When tetragonal NiEuGe3 (I4mm) is calculated with HSE06, the DOS near EF (about ±0.2 eV) is 0.264 states/eV per atom, the spin polarisation in the vicinity of the Fermi level is 3.58 % and the maximum spin magnetic moment on a single atom is 6.912 μB.
When hexagonal InPd (P63/mmc) (at the lattice parameters of AuIn) is calculated with MS2, the DOS near EF (about ±0.2 eV) is 0.394 states/eV per atom and the average Fermi velocity is 8.416 10⁵ m/s.
We ran AM05 on Mg6IrPd2 (P-3m1) and found that its DOS near EF (about ±0.2 eV) is 0.370 states/eV per atom.
When trigonal Cu2Pt3(10-10) (P-3m1) (7.0 Å thin film) is calculated with HISS, the DOS near EF (about ±0.2 eV) is 0.458 states/eV per atom.
When SnHgSeTe (P-6m2) is calculated with r²SCAN+rVV10, the DOS near EF (about ±0.2 eV) is 0.160 states/eV per atom.
When orthorhombic HgPb2SeTe2 (Imm2) is calculated with HSE06, the DOS near EF (about ±0.2 eV) is 0.204 states/eV per atom.
When Ba2SrScO6 (Fm-3m) is calculated with r²SCAN+rVV10, the DOS near EF (about ±0.2 eV) is 1.613 states/eV per atom.
When orthorhombic TaHf3C4 (Pmmm) is calculated with PBEsol, the DOS near EF (about ±0.2 eV) is 0.199 states/eV per atom, the polycrystalline shear modulus in the Voigt-Reuss-Hill approximation is 207.0 GPa, the Young's modulus (Voigt–Reuss–Hill average) is 495.8 GPa, the Poisson's ratio (Voigt–Reuss–Hill average) is 0.198, the polycrystalline longitudinal elastic wave velocity vl is 6.405 km s⁻¹ and the polycrystalline transverse sound velocity is 3.932 km s⁻¹.
We ran HSE06 on trigonal Ga2InN2Sb (P3m1) (at the lattice parameters of InAl2N2Sb) and found that its DOS near EF (about ±0.2 eV) is 0.129 states/eV per atom.
When Ge2Pb7C (R3m) is calculated with HSEsol, the DOS near EF (about ±0.2 eV) is 0.193 states/eV per atom.
We ran r2SCAN on tetragonal Ni2Rh5Re (I4/mmm) (at 4 GPa) and found that its DOS near EF (about ±0.2 eV) is 1.007 states/eV per atom, its spin polarisation in the vicinity of the Fermi level is -21.26 % and its maximum spin magnetic moment on a single atom is 0.674 μB.
When monoclinic MoNbGe4(100) (C2/m) (12.5 Å thin film) is calculated with r2SCAN, the DOS near EF (about ±0.2 eV) is 0.516 states/eV per atom.